cubic Mg2O4Si (Fd-3m, no. 227) / WC (remark: doubtful) / hole mass (harmonic mean over directions) 6.088 m_e
tetragonal LaSi2Tc2 (I4/mmm, no. 139) / a learned potential, quasi-harmonic to first order, on a structure that the potential relaxed and DFT didn't / thermal expansion along c at 300 K by a learned potential 15.9 10⁻⁶/K
tetragonal Br4I2Rb2Sn (I4/m, no. 87) / DFT-r2SCAN / electronic permittivity by r2SCAN 3.63
monoclinic B2CaO4 (C2, no. 5) / DFT-r2SCAN / net magnetic moment 0.00 μB per atom
cubic ordered Mg0.75Cd0.25S (P-43m, no. 215) / DFT-r2SCAN / shear modulus 20 GPa / Young's modulus 54 GPa
tetragonal CdGa2Te4 (P-42m, no. 111) / r2SCAN+rVV10 / formation energy -0.42 eV per atom
K2TlAc3Se6 (C2/m) / r2SCAN+rVV10 / formation energy -1.95 eV per atom
La2VRu3Si4 (C222) / a learned potential, quasi-harmonic to first order, on a structure that the potential relaxed and DFT didn't / mean linear thermal expansion at 300 K by a learned potential 7.6 10⁻⁶/K / mean Grüneisen parameter at 300 K by a learned potential 1.39 / thermal pressure coefficient at 300 K by a learned potential 2.91 MPa/K / thermal expansion along a at 300 K by a learned potential 2.1 10⁻⁶/K / thermal expansion along b at 300 K by a learned potential 18.3 10⁻⁶/K / thermal expansion along c at 300 K by a learned potential 2.2 10⁻⁶/K
monoclinic CeCl2F6 (C2/m, no. 12) / r2SCAN+rVV10 / volume 16.6 Å³ per atom
Lu2Ni2Al (Immm) / DFT-r2SCAN / calculated band gap 0.00 eV
cubic Cd6O8Pd (Fm-3m, no. 225) / r2SCAN with spin-orbit coupling / split-off energy of the valence edge in r2SCAN 0.068 eV / spin splitting at the valence edge in r2SCAN 0.000 meV / Rashba coefficient of the valence edge in r2SCAN 0.00 eV Å / spin splitting at the conduction edge in r2SCAN 0.000 meV / Rashba coefficient of the conduction edge in r2SCAN 0.00 eV Å
triclinic Co2F8Li (P-1, no. 2) / r2SCAN+U / formation energy -2.12 eV per atom
PbMnSi2O6 (C2) / r2SCAN+U / calculated least direct gap 4.08 eV
tetragonal GaHf2 (I4/mcm, no. 140), (101) face, 8.3 Å thick layer / DFT-PBE / density of states within about 0.2 eV of the Fermi level 0.972 states/eV per atom
tetragonal Nb3Ti (P4/mmm, no. 123) / DFT-PBEsol / density of states within about 0.2 eV of the Fermi level 1.685 states/eV per atom / mean Fermi velocity 3.872 10⁵ m/s / shear modulus (Hill average) 15.65 GPa / Young's modulus (Hill average) 45.47 GPa / elastic constant C11 224.7 GPa / elastic constant C12 131.1 GPa [expt.: Ti0.25Nb0.75 (alloy, Im-3m): Young's modulus 104 GPa (298 K, dynamic impact)]
trigonal ordered ZnS0.5Se0.5 (P3m1, no. 156), (0001) in-plane biaxial strain of +0.8% / SevenNet-0 (machine-learned potential) / volume 22.1 Å³ per atom
orthorhombic CoCrP (Pnma, no. 62) / DFT-r2SCAN / bulk modulus 176 GPa
rhombohedral Be2Co4ScV (R-3m, no. 166) / DFT-PBE / formation energy -0.27 eV per atom
ZnWO4 (Fd-3m) / DFT-HSE06 / calculated least direct gap 6.30 eV / density 6.48 g/cm³ / energy above competing phases 106 meV/atom [expt.: ZnWO4 (P2/c): density 7.8 g/cm³ (experimental density)]
orthorhombic B2Cr3Fe (Fdd2, no. 43), NSP calculation / DFT-PBE / formation energy -0.37 eV per atom
tetragonal CuInP4Sn2 (I-4, no. 82), temperature: 300 / Boltzmann equation in PET-MAD, on a structure that the potential relaxed and DFT didn't / mean lattice thermal conductivity at 300 K by the Boltzmann equation in a learned potential 29.05 W/(m K) / lattice thermal conductivity in its best direction at 300 K by the Boltzmann equation in a learned potential 29.29 W/(m K) / lattice thermal conductivity in its worst direction at 300 K by the Boltzmann equation in a learned potential 28.93 W/(m K) / ratio of the best direction's lattice thermal conductivity to the worst's at 300 K by the Boltzmann equation in a learned potential 1.01 / mean lattice thermal conductivity with one isotope of each element at 300 K by the Boltzmann equation in a learned potential 30.91 W/(m K) / mean width of the phonons, as a share of their frequency, at 300 K by the Boltzmann equation in a learned potential 0.6 %
tetragonal P4SiSr2 (I-42d, no. 122) / r2SCAN, averaged at 300 K / mean hole mass 1.445 mₑ
triclinic ordered Al0.75In0.25P0.5As0.5 (P1, no. 1) / DFT-PBE / mean electron effective mass 0.36 electron masses
SbAs (Fm-3m) / DFT-PBE / density 6.53 g/cm³ / cohesive energy 2.77 eV/atom / states at Fermi level 0.37 per eV per atom [expt.: SbAs (hexagonal, R-3m): density 6 g/cm³ (298 K)]